DFT results

crystal, space group, method, result
W2Ir3B5, P-6m2, r2SCAN, unit cell volume 108.8 Å³; number of atoms in the cell 10
Cs2RhCl3I3, R3m, SevenNet-l3i5 (machine-learned potential), unit cell volume (hexagonal axes) 1044 Å³; number of atoms in the cell 27; volume per atom 38.66 Å³
Ti2N2O, Fmmm, MACE-MPA-0 (machine-learned potential), unit cell volume (Z = 4) 289.6 Å³; volume per atom 14.48 Å³
Pt9Al2Sn, P-3m1, HISS, unit cell volume (Z = 1) 179.6 Å³